HSE run on Al3PAs2 (I-4m2), +0.8% biaxial strain in the (110) plane finished: calculated bandgap = 2.0 eV